| Formula | Space group | Case | Method | Frequency below which heat is carried (50%) [cm-1] | Frequency below which heat is carried (90%) [cm-1] |
|---|---|---|---|---|---|
| PbNiF6 | R-3, No. 148 | at 300 K | r2SCAN+U | 46 | 89 |
| TlSmW2O8 | C2/c, No. 15 | at 300 K | r²SCAN | 62 | 338 |
| Ir3Si | I4/mcm | at 300 K | r²SCAN | 84 | 173 |
| ScGa3N4 | Cm | at 600 K | r²SCAN | 106 | 199 |
| Tl3AsO4 | P63 | at 300 K | r²SCAN | 17 | 108 |
| BaY2O4 | Pnma | at 300 K | r²SCAN | 61 | 167 |
| YAl3O6 | C2/c | at 300 K | r²SCAN | 86 | 303 |
| GaGeS | R-3m | at 300 K | r2SCAN+rVV10 | 67 | 119 |
| Ga4TeSe3 | P6_3mc, No. 186 | at 600 K | r2SCAN+rVV10 | 52 | 90 |
| SnGeOF2 | C2/m, No. 12 | at 300 K | r2SCAN+rVV10 | 34 | 359 |
| SrPd3O6 | Cmmm, No. 65 | at 300 K | r²SCAN | 71 | 207 |
| Mn5GaSe8 | F-43m, No. 216 | at 300 K | r²SCAN | 39 | 93 |
| AgBiP2S6 | P-1 | at 300 K | r2SCAN+rVV10 | 21 | 101 |
| WTeSe | P-3m1, No. 164 | at 300 K | r2SCAN+rVV10 | 60 | 98 |
| MgTa2S4 | Imm2 | at 300 K | r²SCAN | 76 | 124 |
| La2Pt2O7 | Fd-3m, No. 227 | at 600 K | r²SCAN | 49 | 177 |